{"formula": "Hf2VN3", "sg": "P-3m1", "case": "(10-10) surface, 5.4 Å film", "xc": "optB88-vdW", "remark": "doubtful", "vacuum work function [eV]": 3.94}
{"formula": "CaCu4Zn2", "case": "(101) film, about 8 Å thick (on the ordered crystal's own axes), with Au for the outermost Cu", "xc": "PBEsol", "vacuum work function [eV]": 4.76}
{"formula": "(1 0 0) Te4V surface", "sg": "P4/mcc, tetragonal", "case": "terminated by Te over Te and V", "xc": "r2SCAN+rVV10", "vacuum work function [eV]": 4.43}
{"formula": "Ni2ZnGe", "sg": "Fm-3m", "case": "(111) surface, ending in Zn over Ni", "xc": "r2SCAN", "vacuum work function [eV]": 4.20}
{"formula": "CrBr2", "sg": "P42/mnm", "case": "(001) surface, 5.6 Å film", "xc": "PBEsol", "remark": "doubtful", "vacuum work function [eV]": 4.99}
{"formula": "(2 0 1) InSbTa6 surface", "sg": "Pm-3, cubic", "xc": "r2SCAN", "vacuum work function [eV]": 4.33}
{"formula": "(10-11) IrO3 surface", "sg": "P6_322, hexagonal", "xc": "r2SCAN", "vacuum work function [eV]": 6.92}
{"formula": "(11-20) FeLaSi2 surface", "sg": "R-3m, rhombohedral", "case": "5.9-Å-thick slab", "xc": "v2-sregTM", "remark": "doubtful", "vacuum work function [eV]": 3.77}
{"formula": "CoNi2", "case": "(001) film, ~10 Å thick, outermost Ni replaced by Ru", "xc": "PBEsol", "vacuum work function [eV]": 5.16}
{"formula": "Ta2W", "case": "(001) film, ~10 Å thick, outermost Ta replaced by V", "xc": "LDA", "vacuum work function [eV]": 3.96}
{"formula": "Y6P5Se", "sg": "C2/m", "case": "(010) surface, ending in Y2P2 over Y2P2", "xc": "r2SCAN", "vacuum work function [eV]": 3.55}
{"formula": "(0 1 0) Bi2Rh2Sr surface", "sg": "P2_1/m, monoclinic", "case": "7.1-Å-thick slab", "xc": "MS0", "vacuum work function [eV]": 3.79}